Computed values

Calculations on orthorhombic Sr3AlO4F (Pnma) with G0W0 from r2SCAN yield a computed G₀W₀ gap of 7.07 eV.

Calculations on orthorhombic CsBiHgTe3 (Cmcm) with G0W0 from r2SCAN yield a computed G₀W₀ gap of 1.22 eV.